DFT results

We ran HSE06 on In4SnSb (P4/mmm) and found that its volume of the unit cell (6 atoms) is 161.7 Å³.